M-carbon (C) [C2/m] was studied in GGA-PBEsol, where its unit cell volume (16 atoms) equals 93.83 Å³ and its volume per atom equals 5.865 Å³. Within GGA-PBEsol, Mg4NbBiN6 [Cm] is found to have a unit cell volume (24 atoms) of 330.8 Å³. Cs6OI2 [P4/mnc] was studied in GGA-PBE, where its unit cell volume (18 atoms) equals 1078 Å³. Pd5In2Cu [I4/mmm, No. 139] was studied in GGA-PBEsol, where its unit cell volume equals 245.3 Å³ and its number of formula units Z equals 2. Within GGA-PBEsol, Ir4Mg2CdSi [Fmm2, No. 42] is found to have a unit cell volume (32 atoms) of 460.6 Å³. Within r2SCAN+rVV10, ZnInSbTe [P3m1, No. 156] is found to have a unit cell volume of 126.2 Å³ and a number of atoms in the cell of 4. Within MACE-MPA-0 (machine-learned potential), Zr2Nb9 [C2/m, No. 12] is found to have a unit cell volume of 420.6 Å³ and a number of atoms in the cell of 22. Within r²SCAN, CdBi2O6 [Pmn21, No. 31] is found to have a unit cell volume (18 atoms) of 256.8 Å³. Mn2Co3Al [P-3m1, No. 164] was studied in GGA-PBEsol, where its unit cell volume equals 133.2 Å³ and its number of atoms in the cell equals 12. Within GGA-PBEsol, Ir2InGa [P4/mmm, No. 123] is found to have a unit cell volume (4 atoms) of 60.59 Å³. Within GGA-PBEsol, WMoN [Imma, No. 74] is found to have a unit cell volume (Z = 4) of 143.2 Å³. RuAsO4 [I41md, No. 109] was studied in HSE, where its unit cell volume equals 237.0 Å³, its number of formula units Z equals 4 and its volume per atom equals 9.874 Å³. Within r²SCAN, LuScGe2 [Amm2, No. 38] is found to have a unit cell volume (Z = 2) of 160.3 Å³. Within r2SCAN+rVV10, Hf2TaO6Br [Cmcm, No. 63] is found to have a unit cell volume (40 atoms) of 618.0 Å³. Within PET-MAD-S 1.6 (machine-learned potential), In2AlGaSe4 [Cm, No. 8] is found to have a unit cell volume of 440.3 Å³ and a number of formula units Z of 2. Within r²SCAN, MgCdHg2Te4 [Pmm2, No. 25] is found to have a unit cell volume of 280.0 Å³, a number of formula units Z of 1 and a volume per atom of 35.00 Å³. B20 ruthenium monosilicide was studied in GGA-PBEsol, where its unit cell volume (Z = 4) equals 103.1 Å³. Within BEEF-vdW, Ni3N [P6322] is found to have a unit cell volume (8 atoms) of 80.82 Å³. Within LAK, MgAl2HfO6 [P4/mmm] is found to have a unit cell volume of 95.40 Å³ and a number of atoms in the cell of 10. Within GGA-PBEsol, Ba2PdCu [R3m, No. 160] is found to have a unit cell volume (hexagonal axes, Z = 3) of 418.4 Å³. Within r2SCAN+rVV10, K2CeBr2Cl4 [C2/m, No. 12] is found to have a unit cell volume of 563.2 Å³ and a number of formula units Z of 2. Within GGA-PBEsol, copper scandium oxide [Pna21, No. 33] is found to have a unit cell volume (16 atoms) of 180.5 Å³. Within r2SCAN+U, Sr3Ca5Mn7FeO24 [Cm, No. 8] is found to have a unit cell volume (80 atoms) of 852.0 Å³. Within GGA-PBE, YNi2B2 [C2/c, No. 15] is found to have a unit cell volume of 242.4 Å³, a number of formula units Z of 4 and a volume per atom of 12.12 Å³. Within HSE, α-hafnium tungstate is found to have a unit cell volume (44 atoms) of 772.2 Å³. TaMo2S6 [P3m1, No. 156] was studied in r²SCAN, where its unit cell volume equals 174.6 Å³, its number of formula units Z equals 1 and its volume per atom equals 19.40 Å³. Sc2Co4MgZn [Amm2, No. 38] was studied in BEEF-vdW, where its unit cell volume (16 atoms) equals 223.5 Å³ and its volume per atom equals 13.97 Å³. Within SevenNet-0 (machine-learned potential), YWN3 [C2/m] (remark: doubtful: it relaxed to a cell whose proportions differ from the given one's by over 8%) is found to have a unit cell volume (Z = 4) of 289.8 Å³. Within GGA-PBEsol, RhAsSe [P213, No. 198] is found to have a unit cell volume of 207.8 Å³ and a number of atoms in the cell of 12. Within r2SCAN+rVV10, NiAs-type titanium(II) sulfide is found to have a unit cell volume (Z = 2) of 58.76 Å³ and a volume per atom of 14.69 Å³. Within r²SCAN, Cu6TiO8 [I422] is found to have a unit cell volume (Z = 2) of 369.0 Å³ and a volume per atom of 12.30 Å³. Within GGA-PBEsol, PdTl2F6 [P-3m1, No. 164] is found to have a unit cell volume of 140.6 Å³, a number of formula units Z of 1 and a volume per atom of 15.62 Å³.